DFT results

We ran r2SCAN+rVV10 on HgNbBr6 (C2/m) and found that its formation enthalpy is -0.82 eV per atom.
We ran r2SCAN+rVV10 on BiCl3 (Pnma, #62) and found that its formation enthalpy is -1.22 eV per atom. In experiments on BiCl3 (phase not stated), the formation enthalpy is -379.1 kJ/mol (298 K).
We ran r2SCAN+rVV10 on Sr3Pd4Sb4 (Pmmm) and found that its formation enthalpy is -0.91 eV per atom.
We ran GGA-PBEsol on AlCd3O6Sc (R3m, #160) and found that its formation enthalpy is -2.00 eV per atom.